{"compound": "Fe3Co4Pt", "space_group": "No. 123", "method": "DFT (r2SCAN)", "D(EF) [per eV per atom]": 0.54}
{"compound": "Sc4IrZnGa2", "space_group": "R-3m", "method": "DFT (r2SCAN)", "D(EF) [per eV per atom]": 0.42}
{"compound": "SrYBi", "space_group": "No. 139", "method": "r2SCAN+rVV10", "D(EF) [per eV per atom]": 0.54}
{"compound": "Mg16PdAl12", "space_group": "No. 160", "method": "DFT (r2SCAN)", "D(EF) [per eV per atom]": 0.34}
{"compound": "Ti5Rh6Al", "space_group": "Immm", "method": "DFT (r2SCAN)", "D(EF) [per eV per atom]": 0.67}
{"compound": "Ni3Ga", "space_group": "P63/mmc", "method": "DFT (r2SCAN)", "D(EF) [per eV per atom]": 0.69}
{"compound": "Hf3Ti", "space_group": "P63/mmc", "method": "DFT (r2SCAN)", "D(EF) [per eV per atom]": 0.70}
{"compound": "W3O7F", "space_group": "Cmmm", "method": "r2SCAN+U", "D(EF) [per eV per atom]": 0.11}
{"compound": "Mg6Ir7Al16", "space_group": "No. 225", "method": "DFT (r2SCAN)", "D(EF) [per eV per atom]": 0.40}
{"compound": "Ti2V2Ga3", "space_group": "No. 65", "method": "DFT (r2SCAN)", "D(EF) [per eV per atom]": 0.69}
{"compound": "Y2InAs", "space_group": "R-3m", "method": "r2SCAN+rVV10", "D(EF) [per eV per atom]": 0.40}
{"compound": "TmOsB2", "space_group": "Pnma", "method": "DFT (r2SCAN)", "D(EF) [per eV per atom]": 0.35}
{"compound": "YbIn3", "space_group": "No. 221", "method": "DFT (r2SCAN)", "D(EF) [per eV per atom]": 0.40}
{"compound": "Ba2Pd4SnBi3", "space_group": "No. 115", "method": "r2SCAN+rVV10", "D(EF) [per eV per atom]": 0.53}
{"compound": "Sr2LaRh9", "space_group": "No. 166", "method": "DFT (r2SCAN)", "D(EF) [per eV per atom]": 0.86}
{"compound": "La2NiZn", "space_group": "No. 11", "method": "DFT (r2SCAN)", "D(EF) [per eV per atom]": 0.69}